{"compound": "NbRu5PtAl5", "space_group": "I-4m2", "method": "MS0", "unit cell volume [Å³]": 329.0, "number of formula units Z": 2}
{"compound": "GaY3N4", "space_group": "P-43m", "method": "AM05", "volume of the unit cell [Å³]": 128.8, "number of formula units Z": 1, "volume per atom [Å³]": 16.11}
{"compound": "Co2PtPd", "space_group": "P4/mmm", "method": "r²SCAN", "cell volume (8 atoms) [Å³]": 106.0}
{"compound": "La2Fe2C2N", "space_group": "C2/m", "method": "r²SCAN", "cell volume (14 atoms) [Å³]": 199.6, "volume per atom [Å³]": 14.26}
{"compound": "Y2Hf5O13", "space_group": "P-1", "method": "GGA-PBE", "conventional cell volume [Å³]": 244.2, "number of formula units Z": 1}
{"compound": "rutile TiO2", "method": "GFN1-xTB (tight binding)", "volume of the conventional unit cell [Å³]": 55.58, "number of atoms in the cell": 6}
{"compound": "RbTlThCl6", "space_group": "P-31c", "method": "r2SCAN+rVV10", "conventional cell volume [Å³]": 633.8, "number of atoms in the cell": 18}
{"compound": "Fe2OF3", "space_group": "Cmcm", "method": "GGA-PBE", "remark": "not the ground state", "unit-cell volume (24 atoms) [Å³]": 290.0, "volume per atom [Å³]": 12.08}